- AgMg2GaSe4 (I-42m): strained cells' stresses (r²SCAN) longitudinal elastic modulus (AMSET input) 77 GPa
- KMnGa₂(PO₄)₃·2H₂O (C2/c, No. 15): r²SCAN+U formation energy -2.14 eV per atom
- PtNiFe (Amm2, No. 38): hybrid DFT (HSE06) calculated bandgap 0.00 eV
- Cu₂HgGe₀.₈₆₇Sn₀.₁₃₃S₄ (I-42m, No. 121), random solid solution: hybrid DFT (HSE06) calculated bandgap bowing coefficient b 0.05 eV